DFT results

When monoclinic Zn2Au8Cu (C2/m) is calculated with r²SCAN, the density of states at the Fermi level with spin-orbit coupling is 0.27 per eV per atom.

We ran r²SCAN on cubic PdMg6O8 (Fm-3m) and found that its cell volume per atom is 10.0 Å³/atom.

When As on Ga's site in Ga4Sb3As (I-42m) is calculated with r2SCAN+rVV10 with HSE06 band edges (remark: further charges may be stable), the zero-phonon energy for electron capture at a centre of charge +1 is 0.47 eV, the structural relaxation energy after a defect of charge +1 captures an electron is 0.10 eV, the mean energy of the phonons coupled to electron capture by a center of charge +1 is 20 meV, the lower bound on the electron–phonon coupling strength (Huang–Rhys S) for electron capture at defect charge +1 is 5.2, the classical electron capture barrier for charge state +1 is 0.32 eV and the peak photon energy emitted if electron capture by the +1 charge state is radiative is 0.36 eV.

We ran r2SCAN+rVV10 on monoclinic BiTe2 (C2/m) and found that its occupied Te 5p band centre relative to the VBM is -2.58 eV.

We ran r2SCAN and r2SCAN+rVV10 on monoclinic Sn2O(C4O4)·H2O (C2/m) and found that its frequency of the highest polar LO mode is 3188 cm^-1.

When rhombohedral InAgSe2 (R-3m) is calculated with r²SCAN, the product of resistivity and electron mean free path along the least favourable axis is 122 ×10⁻¹⁶ Ω m².

When Ti4AlCN2 (P63/mmc) is calculated with r²SCAN, the superconducting gap Δ is 0.25 meV, the spread in the pairing gap Δ is 66 %, the λ_L is 110 nm, the coherence length is 130 nm, the Sommerfeld constant γ including the electron-phonon factor (1 + λ) is 11 mJ/(K² mol of formula units) and the spin-summed Fermi-level DOS is 0.41 per eV per atom.

We ran r2SCAN+U on monoclinic MnSb2O6Te (C2/c) and found that its ⟨μ_spin(Mn)⟩ including induced moments is 5 Bohr magnetons.

When tetragonal Ir2CrMg (P4/mmm) is calculated with r²SCAN (remark: metallic, and in good metals electrons carry most of the heat), the K/μ is 1.77, the longitudinal wave speed c_L is 5.01 km s⁻¹, the shear sound velocity is 2.84 km s⁻¹, the Debye-averaged speed of sound is 3.16 km s⁻¹, the θ_D is 389 K and the κ_L,min is 1.0 W/(m K).

We ran r2SCAN+rVV10 on Sr4HfP4 (P-43n) and found that its per-atom electron population of the occupied Hf(5d) states is 3.1, its per-atom electron population of the occupied P(3p) states is 4.6 and its occupied P 3p band centre relative to the VBM is -1.08 eV.

When monoclinic IrLaO4 (P2_1/c) is calculated with N12 (remark: doubtful: it includes the strain energy of another functional's geometry), the E_f is -1.84 eV atom⁻¹.

When hexagonal Co12Hf2P7 (P-6) is calculated with r²SCAN, the d ln M/d ln V is 0.93 and the B is 234 GPa.

We ran r2SCAN+rVV10 on a film of tetragonal GeO2(110) on tetragonal InGaP2(100) [zincblende (110)] and found that its work of interfacial separation is 0.76 J/m², its shortest film–substrate distance is 1.69 Å and its interface dipole potential is 2.03 eV.

We ran HSE06 on tetragonal Ga4V2Hf(101) surface (I4/mmm) (film 12.0 angstroms in thickness) and found that its DOS within ~0.2 eV of E_F is 0.366 states/eV per atom.

We ran PET-MAD-S 1.6+D3(BJ) (machine-learned potential) on rhombohedral Zn3MgSeTe3 (R3m) (remark: without LO-TO splitting) and found that its top zone-centre optical mode is 292 cm^-1.

We ran r²SCAN on CuAg5 (P4/mmm) and found that its imaginary dielectric function ε_2 (interband only) at 0.5 eV is 17, its imaginary dielectric function ε_2 (interband only) at 0.75 eV is 4.0, its imaginary dielectric function ε_2 (interband only) at 1 eV is 1.6, its imaginary dielectric function ε_2 (interband only) at 1.25 eV is 0.85, its imaginary dielectric function ε_2 (interband only) at 1.5 eV is 0.51 and its imaginary dielectric function ε_2 (interband only) at 2 eV is 0.51.

When orthorhombic Co11TiZr (Imm2) is calculated with r²SCAN, the ⟨V_Bader⟩(Zr) is 13.7 Å3, the ⟨V_Bader⟩(Ti) is 9.5 Å3 and the ⟨V_Bader⟩(Co) is 12.2 Å3.

We ran r²SCAN on V 2p in tetragonal V5S4 (I4/m) (reference: vanadium, in space group 229) and found that its XPS binding energy referenced to E_F is 512.20 eV, its binding energy shift ΔE_B is 0.10 eV, its initial-state shift is 0.35 eV and its final-state relaxation component of ΔBE is -0.26 eV.

When Ca2CuF8 (C2/m) is calculated with r²SCAN, the calculated band gap is 0.36 eV.

When O vacancy in amorphous Si4O5N2 (mean over sites) is calculated with HSE06 (remark: this method failed its lab check in oxides; a learned potential made the glass; HSE06 spreads holes too much in silica), the effective correlation energy U for charge state +1 is -0.98 eV and the effective correlation energy U for charge state -1 is -1.23 eV.

We ran r2SCAN+rVV10 shifted to the HSE06 gap on monoclinic C6H8N2O4 (P2_1/c) and found that its index of refraction at 18° to the a-axis for a wavelength of 589 nm is 1.48, its refractive index for 589 nm light polarised parallel to the b-axis is 1.70 and its RI at 589 nm (10° from the c axis) is 1.79.

When orthorhombic SrSi2(001) surface (Pnma) is calculated with r2SCAN+rVV10, the valence band maximum below the vacuum level is 3.39 eV.

We ran r²SCAN on Ba2LaO3 (Immm) (remark: metallic, and in good metals electrons carry most of the heat) and found that its K/μ is 1.97, its longitudinal wave speed c_L is 4.76 km s⁻¹, its shear sound velocity is 2.62 km s⁻¹, its Debye-averaged speed of sound is 2.92 km s⁻¹, its θ_D is 323 K and its κ_L,min is 0.77 W/(m K).

When the (010) surface of TlNbSe3 (P21/c) (another cut) is calculated with r2SCAN+rVV10, the surface energy per unit area is 0.37 J/m².

When trigonal RuLiKF6 (P312) is calculated with r2SCAN shifted to the HSE06 gap, the calculated absorption onset energy minus bandgap is 0.01 eV, the direct absorption onset at α = 10 μm⁻¹ is 6.25 eV, the α_dir(589 nm) is 0.00 per μm and the theoretical maximum power conversion efficiency of a 0.5 μm thick solar cell from direct absorption is 2.5 %.

We ran r2SCAN shifted to the HSE06 gap on orthorhombic SrN6 (Fddd) and found that its a-axis refractive index at 589 nm is 2.18, its refractive index for 589 nm light polarised parallel to the b-axis is 1.99 and its refractive index n in the crystallographic c direction at λ = 589 nm is 1.51.

When rhombohedral ordered Rb0.5K0.5I (R-3m) is calculated with r2SCAN+rVV10, the cell volume per atom is 45.8 Å³/atom.

When trigonal Al2CaGe2 (P-3m1) is calculated with r²SCAN, the incompressibility is 64 GPa.

When monoclinic MnScCl5 (C2/c) is calculated with PBEsol, the E_f is -1.65 eV atom⁻¹.

When tetragonal Al3CuZr12 (P4/mmm) is calculated with r²SCAN, the unscreened free-electron (Drude) plasma energy is 3.06 eV, the first (lowest) plasmon energy is 16.18 eV, the −Re(ε)/Im(ε) at a wavelength of 633 nm is 0.20, the solar absorptance α_s (opaque) is 37 %, the VLT (10 nm film) is 21 % and the bandwidth of hyperbolic dispersion is 0.00 eV.

We ran r²SCAN on hexagonal Zn2CuMg3Y3 (P-62m) and found that its colour parameter L* is 85, its CIELAB a* is 1, its CIELAB yellow-blue coordinate b* is 9 and its CIELAB chroma is 9.

When orthorhombic CrNdO3 is calculated with r2SCAN+DMFT on the frontier bands at 600 K (remark: 4f moments left out), the instantaneous local magnetic moment along one axis from DMFT on the frontier bands is 2.98 Bohr magnetons.